Q: What does r²SCAN give for LuPaO4 (I41/amd, No. 141)?
A: The density is 10.33 g/cm³.

Task: estimate the r²SCAN result for ScIrSn (P-62m).
Answer: density 10.47 g/cm³, energy above competing phases -38 meV/atom, cohesive energy 5.66 eV/atom and states at Fermi level 0.45 per eV per atom

Q: What does r2SCAN+rVV10 give for TaNSe (P3m1)?
A: The density is 8.59 g/cm³ and the cohesive energy is 6.26 eV/atom.

Task: estimate the r2SCAN+rVV10 result for Ba3SbI3 (Pm-3m).
Answer: density 4.47 g/cm³, energy above competing phases 27 meV/atom and cohesive energy 3.80 eV/atom

Q: What does r2SCAN+rVV10 give for Cs2NiVCl6 (Fm-3m, No. 225)?
A: The density is 4.00 g/cm³, the energy above competing phases is 81 meV/atom and the cohesive energy is 3.74 eV/atom.

Q: What does r²SCAN give for Rb2MnCl6 (Fm-3m, No. 225)?
A: The density is 3.00 g/cm³ and the cohesive energy is 3.14 eV/atom.

Task: estimate the r²SCAN result for Co4Be3As (Im-3m).
Answer: density 7.53 g/cm³, cohesive energy 4.34 eV/atom and states at Fermi level 0.21 per eV per atom

Task: estimate the r²SCAN result for LaMnCuGe2 (I-4m2, No. 119).
Answer: density 7.06 g/cm³, energy above competing phases 20 meV/atom, cohesive energy 4.37 eV/atom and states at Fermi level 0.39 per eV per atom

Task: estimate the optB86b-vdW result for MgPtI6 (R-3).
Answer: density 6.11 g/cm³ and energy above competing phases 95 meV/atom

Task: estimate the r2SCAN+rVV10 result for Ca3BiS3I3 (R-3m).
Answer: density 4.40 g/cm³, energy above competing phases 53 meV/atom and cohesive energy 3.92 eV/atom

Q: What does r2SCAN+D4 give for Ag3BiS3 (R3c)?
A: The density is 6.73 g/cm³ and the energy above competing phases is 19 meV/atom.

Q: What does r2SCAN+rVV10 give for KCl3 (P21/c)?
A: The density is 2.18 g/cm³ and the cohesive energy is 2.47 eV/atom.